Formula; Symmetry; System; Functional; Remark; Result
CuScSeS; C2/m; -; DFT-r2SCAN; -; ε(0) 17.0
hexagonal Al₃Mn; P6̄m2; -; DFT-r2SCAN; -; bulk elastic modulus 94 GPa
β-MnO₂; P4₂/mnm; -; r2SCAN+U; -; "effective hole mass parallel to the ab plane 2.1 m₀; hole effective mass along c 2.1 m₀"
orthorhombic Cu₂Ge; Pnma; -; DFT-r2SCAN; -; "unscreened Drude plasma energy 6.82 eV; minimum unscreened plasma energy over polarizations 6.00 eV; lowest plasmon energy 16.45 eV; Q_LSP (−ε′/ε″) at 633 nm 1.4; α_s (opaque sample) 24 %; visible light transmittance of a 10 nm film 27 %"
triclinic Cr₃Se₄; P1̄; titanium dopant on a chromium site (Ti_Cr) (site 1 of 2), 1 in 12; DFT-HSE06; -; "electronic DOS in a window of about ±0.4 eV centered on the Fermi energy 0.047 states/eV per atom; spin polarization near the Fermi level -33.90 %; total spin magnetic moment of the cell 2 μB; max. atomic spin moment m_s 3.459 μB"
Ca4PtBiO; I4mm; -; r2SCAN+rVV10; -; "5d orbital population per Pt atom (occupied states) 9.6; barycentre of the filled part of the Pt 5d band referenced to the Fermi energy -2.81 eV; 6s orbital population per Bi atom (occupied states) 1.8; barycentre of the filled part of the Bi 6s band referenced to the Fermi energy -10.87 eV; 6p orbital population per Bi atom (occupied states) 4.9; barycentre of the filled part of the Bi 6p band referenced to the Fermi energy -2.23 eV"
Y5Sn3S; P63/mcm; -; DFT-r2SCAN; -; "unscreened Drude plasma energy 1.62 eV; minimum unscreened plasma energy over polarizations 1.51 eV; lowest plasmon energy 13.96 eV; α_s (opaque sample) 54 %; visible light transmittance of a 10 nm film 28 %; hyperbolic bandwidth 0.00 eV"
Li2Tl(CO3)(PO4); P21/m; -; DFT-r2SCAN; -; "shortest C–O bond length 1.27 Å; shortest P–O bond length 1.54 Å; shortest Li–O bond length 1.98 Å; shortest Tl–O bond length 2.18 Å"
cubic NpLiRb₂Cl₆; Fm3̄m; -; r2SCAN+rVV10; -; "magnitude of m_s(Np) with SOC 3.52 μB; total m_s (with SOC) 3.88 μB per formula unit"
tetragonal TaCrScO₆; P4₂nm; -; r2SCAN+U; -; "2p orbital population per O atom (occupied states) 4.9; normalized first moment of the occupied O 2p projected density of states about the VBM -2.92 eV"
U4Ru7Ge6; Im-3m; -; DFT-r2SCAN; -; DOS at E_F 1.12 per eV per atom
CaLaTi2O6; P2; -; r2SCAN+U shifted to the HSE06 gap; -; "theoretical E_onset − E_g 0.23 eV; direct absorption onset at α = 10 μm⁻¹ 1.22 eV; maximum theoretical PV efficiency for a 0.5-micrometer-thick absorber (direct absorption only) 23.2 %"
hexagonal FeZr₃Sc₃Te₂; P6̄2m; -; DFT-r2SCAN; -; "Sc 3d projected DOS at the Fermi level (states/eV per Sc atom) 1.00; Zr 4d projected DOS at the Fermi level (states/eV per Zr atom) 1.28; Fe 3d projected DOS at the Fermi level (states/eV per Fe atom) 1.35; Te 5s projected DOS at the Fermi level (states/eV per Te atom) 0.005; Te 5p projected DOS at the Fermi level (states/eV per Te atom) 0.079"
orthorhombic BaSi(001) slab; Cmcm; BaSi termination above BaSi; DFT-r2SCAN; -; E_vac − E_F 2.33 eV
orthorhombic AgNiTh; Cmcm; -; DFT-r2SCAN; -; bulk elastic modulus 100 GPa
orthorhombic Cu₅K₂Te₅; Cmcm; -; DFT-r2SCAN; -; bulk elastic modulus 27 GPa
tetragonal Ga₄Pd₃Sr₂Si; P4̄m2; -; DFT-r2SCAN; -; "Sr 4d projected DOS at the Fermi level (states/eV per Sr atom) 0.47; Pd 4d projected DOS at the Fermi level (states/eV per Pd atom) 0.24; Ga 4s projected DOS at the Fermi level (states/eV per Ga atom) 0.062; Ga 4p projected DOS at the Fermi level (states/eV per Ga atom) 0.53; Si 3p projected DOS at the Fermi level (states/eV per Si atom) 0.22"
triclinic C₁₀H₂₁Cl₂N₃OPt; P1̄; -; r2SCAN+rVV10; -; "formation energy relative to the convex hull 143 meV per atom; E_coh per atom 4.27 eV/atom; ρ 2.29 g/cm^3; DFT+SOC formation energy -0.270 eV/atom"
LiTl2CuSiTe4; Ima2; -; r2SCAN+rVV10; -; theoretical energy band gap 0.31 eV
Ca2SiSe4; Pnma; Se vacancy, site 8d at 0.17 0.54 0.26; r2SCAN+rVV10 with HSE06 band edges; further charges may be stable; "zero-phonon energy for electron capture at a centre of charge +1 2.16 eV; lattice reorganization energy λ (e⁻ capture, initial q = +1) 0.95 eV; mean phonon energy of the q → q − 1 electron-capture transition with q = +1 31 meV; lower bound on the electron–phonon coupling strength (Huang–Rhys S) for electron capture at defect charge +1 31.1; classical energy barrier to non-radiative electron capture by the defect in charge state +1 0.38 eV; photoluminescence peak energy for radiative recombination of a conduction-band electron with the defect in charge state +1 1.20 eV"
CaAg2AlS4; I-42m; neutral Ag vacancy, 32-atom cell, from the pure elements; SCAN; doubtful: it includes the strain energy of another functional's geometry; energy of formation 0.70 eV
Ti6CuP2; P-62m; -; DFT-r2SCAN; -; "⟨q_Bader⟩(Ti) 1.05 e; ⟨q_Bader⟩(Cu) -2.15 e; ⟨q_Bader⟩(P) -2.07 e"
trigonal IrAlScO₆; P3̄1c; at 300 K; DFT-r2SCAN; -; "frequency ω at which the normalized cumulative κ_L of 100 nm grains reaches 50% 99 1/cm; frequency ω at which the normalized cumulative κ_L of 100 nm grains reaches 90% 251 1/cm"
CdInPS; R3m; electrons; HSE06 with spin–orbit coupling; -; "Seebeck coefficient S at T = 600 K and doping concentration 1e+18 cm⁻³ -320 μV K⁻¹; Seebeck coefficient S at T = 600 K and doping concentration 1e+19 cm⁻³ -144 μV K⁻¹; Seebeck coefficient S at T = 600 K and doping concentration 1e+20 cm⁻³ -45 μV K⁻¹"
orthorhombic AuBaSeF(111) slab; Cmme; a half layer of Au termination above Se, from the bulk band edges; DFT-r2SCAN; -; surface electron affinity 3.12 eV
Ni2Pd4P3; Amm2; -; DFT-r2SCAN; -; "Ni 3d projected DOS at the Fermi level (states/eV per Ni atom) 0.65; Pd 4d projected DOS at the Fermi level (states/eV per Pd atom) 0.36; P 3p projected DOS at the Fermi level (states/eV per P atom) 0.48"
Hf2BSe; R3m; on the lattice of Hf2CSe; DFT-PBEsol; -; "phonon contribution to the basal-plane electrical resistivity at 300 K 23.98 μΩ cm; 300 K lattice-scattering resistivity along c 49.85 μΩ cm; λ_e-ph 0.398; electronic mean free path ℓ at 300 K 5.520 nm"
TaB₂(101̄1)/NbFeSb(110); -; -; r2SCAN+rVV10; -; "minimum atom–atom distance between film and substrate 2.18 Å; potential step due to the interface dipole 0.640 eV"
monoclinic GaCsSe₃; P2₁/c; bromine dopant on a selenium site (Br_Se), site 4e at 0.5 0.67 0.69, in the growth that favours it most; r2SCAN+rVV10 with HSE06 band edges; further charges may be stable; "formation energy in the +1 charge state with the Fermi level at the valence band maximum 0.16 eV; formation energy in the 0 charge state with the Fermi level at the valence band maximum 1.40 eV; formation energy in the -1 charge state with the Fermi level at the valence band maximum 2.47 eV"
LiZnSeCl; R3m; -; DFT-PBEsol; -; "G_H 15.18 GPa; modulus of elasticity (Hill average) 40.26 GPa; C11 78.12 GPa; C12 34.62 GPa; C13 20.87 GPa"
orthorhombic InPt₃Rh; Cmcm; -; DFT-r2SCAN; -; "magnitude of m_s(Rh) with SOC 0.33 μB; magnitude of m_s(Pt) with SOC 0.07 μB"
orthorhombic GaLa₃O₆; Cmc2₁; lanthanum-site vacancy (V_La), site 8b at 0.19 0.39 0.04; DFT-HSE06; -; "acceptor level (1-/0) above E_v 1.66 eV; acceptor level (1-/0) below E_c 3.83 eV; transition level (3-/1-) above E_v 1.79 eV; transition level (3-/1-) below E_c 3.69 eV"